Computed values

Cs₂PtI₄ (space group I4/mmm, #139); r²SCAN+rVV10; I quadrupolar coupling constant CQ (absolute value) 978 MHz; highest I NQR frequency 291 MHz
ordered Hf₀.₅Zr₀.₅Au₂ (space group P4/mmm, #123); r²SCAN; Hf-5d N(EF) per eV per Hf atom 0.89; Zr-4d N(EF) per eV per Zr atom 0.80; Au-5d N(EF) per eV per Au atom 0.073
Hf₂TaRh₅ (space group Pbam, #55); r²SCAN; absorptive part ε2 of the interband dielectric function averaged from 800 to 2500 nm 43
Ba3ZrSn2O9 (space group P-3m1); r²SCAN; mean phonon frequency ⟨ω⟩ for Ba atoms 106 1/cm; mean phonon frequency ⟨ω⟩ for Zr atoms 238 1/cm; mean phonon frequency ⟨ω⟩ for Sn atoms 220 1/cm; mean phonon frequency ⟨ω⟩ for O atoms 380 1/cm
Li₂LaGdF₈ (space group I4̄, #82); r²SCAN; NN Li–F separation 1.89 angstrom; NN Gd–F separation 2.29 angstrom; NN La–F separation 2.39 angstrom
galena (lead sulphide), negative charge carriers (e⁻); HSE06 + SOC; maximum PF/τ at 600 K with a Seebeck coefficient of at least 100 μV/K in magnitude 15 ×10¹⁰ W/(m K² s); maximum PF/τ at 900 K with a Seebeck coefficient of at least 100 μV/K in magnitude 36 ×10¹⁰ W/(m K² s)
Al₂Ge₂O₇ (space group C2/c, #15); Slack's formula on r²SCAN's elastic constants; lattice thermal conductivity estimated with the Slack equation at room temperature 7.2 W/(m K)
Au5Ga4 (space group I4/m); r²SCAN; unscreened plasma frequency 4.79 eV; Fermi velocity vF (rms) 7.44 ×10⁵ m/s; interconnect figure of merit ρλ 16.8 ×10⁻¹⁶ Ω m²; lowest plasma frequency ωp 4.56 eV; Drude plasma energy (maximum over directions) 5.23 eV; ρλ along the most favorable axis 14.0 ×10⁻¹⁶ Ω m²
MoTe2 (space group P21/m); r²SCAN+rVV10; vibrational free energy at 50 K 27 meV per atom; vibrational free energy at 100 K 22 meV per atom; vibrational free energy at 200 K 1 meV per atom; vibrational free energy at 298 K -32 meV per atom; vibrational free energy at 600 K -177 meV per atom; vibrational free energy at 1000 K -428 meV per atom
TlTiHF6 (space group P1); r²SCAN; computed direct band gap 4.03 eV; computed band gap with SOC 3.97 eV
CaGa₂As₂ (space group R3̄m, #166), at 300 K; r²SCAN; cubic anharmonic force as a percentage of the harmonic force at classical thermal displacements 19; percentage contribution of four-phonon processes to the scattering of heat-carrying phonons 7; percentage contribution of tunneling to thermal conductivity 2
Ca₂CdBiSb (space group Cmc2₁, #36); r²SCAN+rVV10 shifted to the HSE06 gap; refractive index extrapolated to infinite wavelength 3.52; high-frequency dielectric constant ε∞ 12.4; optical constant n at 589 nm 4.49; long-wavelength birefringence 0.166; birefringence at a wavelength of 589 nm 0.448; direct absorption edge (α = 1 μm⁻¹) 0.93 eV
sulvanite Cu₃NbTe₄; r²SCAN + SOC (remark: The undoped crystal's own electrons and holes change the coefficient by 10 μV/K or more up to 10¹⁸ per cm³ at 900 K, and the second set's often at heavier doping and lower temperature too. Those values hang on the gap, and on giving electrons and holes the same relaxation time. r2SCAN usually makes a gap too narrow. HSE06 gives these bands a gap of 1.41 eV); intrinsic Seebeck coefficient at 600 K with DOS scattering 744 μV K⁻¹; intrinsic Seebeck coefficient at 900 K with DOS scattering 494 μV K⁻¹
Eu2B5O9(OH)·H2O (space group P1); r²SCAN; me* at 24° from [101̄] 0.54 mₑ; me* at 23° from [011̄] 0.57 mₑ; electron effective mass along a direction 17° from [100] 0.67 mₑ
Pb₂₄O₂₃Se (space group Amm2, #38); HSE06+D3; ΔEf -1.00 eV per atom
NbGe (space group Cmcm, #63); r²SCAN; V/N 16.7 Å³ per atom
RbRuO₄ (space group I4₁/a, #88); r²SCAN; Ru quadrupolar coupling constant CQ (absolute value) 148 MHz; highest Ru NQR frequency 44.3 MHz; electric field gradient (EFG) Vzz at oxygen nuclei 7.72 ×10²¹ V/m²; EFG asymmetry (O) 0.96; O quadrupolar coupling constant CQ (absolute value) 4.78 MHz; highest O NQR frequency 1.27 MHz
Ag₂(O₂)F₃ (space group P1̄, #2); HSE06; computed direct band gap 0.33 eV
C₉H₁₈AgClN₆S₃ (space group R3c, #161); r²SCAN+rVV10; mean Bader atomic volume of silver 21.5 Å³; mean Bader atomic volume of carbon 7.7 Å³; mean Bader atomic volume of nitrogen 13.3 Å³; mean Bader atomic volume of hydrogen 4.9 Å³; mean Bader atomic volume of sulfur 28.3 Å³; mean Bader atomic volume of chlorine 29.1 Å³
barium dihydride (space group Pnma, #62); r²SCAN0; ΔEf -0.69 eV per atom [expt.: formation enthalpy -179 kJ/mol (298 K)]
YScO2Se (space group P21/m), Y on Sc's site; r²SCAN with HSE06 band edges; unpaired-electron count n_unp at a net charge of +1 1; unpaired-electron count n_unp at a net charge of 0 0.00
lithia (space group Fm3̄m, #225), negative charge carriers (e⁻); PBEsol on HSE06 bands; μ_drift (300 K) 200 cm²/Vs; weighted mobility μw at room temperature 230 cm²/Vs; D(300 K) 5.2 cm²/s; transport relaxation time τ at room temperature 59 fs; acoustic-mode share of the electrical resistance to the nearest 5 per cent 0.00; conductivity mass (300 K) 0.51 mₑ
CrAu₃ (space group Pm3̄m, #221); r²SCAN (remark: not the ground state); net magnetic moment μ 0.00 Bohr magnetons per atom
Ca₂O₂Cl₃ (space group C2/m, #12), -1% uniaxial strain along [100]; MACE-MPA-0 (machine-learned potential) (remark: doubtful: it relaxed to a cell whose proportions differ from the given one's by over 8%); minimum optical phonon frequency ω_min at the Γ point (imaginary modes negative) 80.61 1/cm
chalcopyrite BeSiAs2 (space group I-42d); the study of doping limits (r²SCAN, against HSE06's band edges); E_CBM − E_pin for n-type doping 0.17 eV; p-type dopability limit above the valence band edge -0.37 eV
InAl2P2Sb (space group P3m1); PET-OMAD-S (machine-learned potential) (remark: without LO-TO splitting); highest optical phonon frequency at Γ 408 1/cm
CaAg₄Ga₂ (space group P4₂/mnm, #136); r²SCAN; CIELAB lightness 86; a* 2; CIELAB yellow-blue coordinate b* 4; CIELAB chroma C* 5
Nb₆WRh (space group Pm3̄, #200); r²SCAN; D(EF) with spin-orbit interaction 0.84 per eV per atom; cohesive energy Ec including the spin-orbit interaction 6.51 eV per atom
spinel Lu₂CdS₄, at 300 K; r²SCAN; frequency below which phonons contribute 50% of κL in 100 nm grains 46 1/cm; frequency below which phonons contribute 90% of κL in 100 nm grains 114 1/cm
Nb₆AuIn (space group Pm3̄, #200); r²SCAN; 450 nm reflectance 61 %; 550 nm reflectance 63 %; 633 nm reflectance 65 %; 650 nm reflectance 64 %
Mg3SnSe4 (space group I-42m), Pb substituting for Sn, 1 in 5; MS-B86bl (remark: doubtful: it includes the strain energy of another functional's geometry); ΔE_sub -0.45 eV
LaThN₂I (space group P2₁/m, #11), at 2 GPa; PBEsol; minimum optical phonon frequency ω_min at the Γ point (imaginary modes negative) 45.32 1/cm